[DFT-LDA] rock-salt gadolinium antimonide: cell volume V = 229.2 Å³, number of atoms in the cell = 8
[r2SCAN+rVV10] hexagonal NaBaSb (P-62m): cell volume V = 314.2 Å³, number of formula units Z = 3
[DFT (PBEsol)] half-Heusler LiInSn (F-43m): cell volume V (Z = 4) = 298.4 Å³
[DFT (PBEsol)] tetragonal CsAgO (I4/mmm): cell volume V = 630.5 Å³, number of formula units Z = 8
[DFT (PBEsol)] C40 tantalum digermanide: cell volume V (Z = 3) = 142.6 Å³
[LAK] rhombohedral AgAlS2 (silver aluminum sulfide) (R3m): cell volume V (hexagonal axes) = 229.0 Å³, number of atoms in the cell = 12
[r2SCAN meta-GGA] trigonal LaMgIr2Ga2 (P-3m1): cell volume V (6 atoms) = 114.4 Å³
[PBEsol, at 300 K with vibrations, on the crystal relaxed again in that] cubic GdB6 (gadolinium hexaboride) (Pm-3m): cell volume V = 69.30 Å³, number of atoms in the cell = 7
[PBEsol+D3] monoclinic SO2 (sulfur dioxide) (P21): cell volume V (Z = 2) = 97.73 Å³
[SevenNet-l3i5+D3(BJ) (machine-learned potential)] CsZnTlF4 (Fmm2): cell volume V = 520.6 Å³, number of atoms in the cell = 28, volume per atom = 18.59 Å³
[r2SCAN meta-GGA] tetragonal Np2CoSb3 (P4mm): cell volume V (Z = 2) = 307.4 Å³
[r2SCAN meta-GGA] hexagonal Ti3SnN2 (P63/mmc): cell volume V = 151.1 Å³, number of formula units Z = 2